First-principles data

| crystal | space group | system | theory | result |
|---|---|---|---|---|
| ordered HfTa0.5Nb0.5C2 | I4/mmm | - | rVV10 | density of electronic states g(E) within roughly 0.4 eV on either side of the Fermi level 0.280 states/eV per atom |
| Co2 Cu1 Pt6 W3 | Cmmm | - | PBEsol | density of electronic states g(E) within roughly 0.4 eV on either side of the Fermi level 0.872 states/eV per atom; spin polarisation near the Fermi level -44.26 %; Hill shear modulus 130.8 GPa; polycrystalline Young's modulus (Hill) 336.7 GPa; frequency of the highest optical mode at Γ in the computed cell 240.0 cm^-1; maximum site-projected spin moment 1.881 μ_B |
| B4 In1 Sb5 | Cm | - | r²SCAN | density of electronic states g(E) within roughly 0.4 eV on either side of the Fermi level 0.088 states/eV per atom |
| CoPtNi3Al5 | P4mm | P4mm order with 9% unlike pairs | PBEsol | density of electronic states g(E) within roughly 0.4 eV on either side of the Fermi level 0.460 states/eV per atom; spin polarisation near the Fermi level 2.68 %; maximum site-projected spin moment 0.309 μ_B; energy measured from that of the P4mm ordering with an unlike-pair fraction of 18% -2.062 meV/atom |